DFT results

cubic HfCoCuSn (F-43m) | HSE | calculated energy gap: 0.00 eV
monoclinic Sr2Mg(BO3)2 (C2/m), conduction-band electrons | r2SCAN + spin-orbit coupling | highest power factor normalised by the relaxation time at 600 K with a Seebeck coefficient of magnitude no less than 100 microvolts per K: 10 ×10¹⁰ W/(m K² s)
monoclinic Sc6Te2S (C2/m) | r²SCAN | free-carrier plasma energy without interband screening: 2.27 eV | lowest principal unscreened plasma frequency: 1.44 eV | lowest plasmon energy: 16.45 eV | solar absorptance at zero transmittance: 50 % | visible transmittance T_vis at a film thickness of 10 nm: 34 % | hyperbolic bandwidth: 0.00 eV
tetragonal Ag2CdSiTe4 (I-42m) | HSE | calculated energy gap: 1.07 eV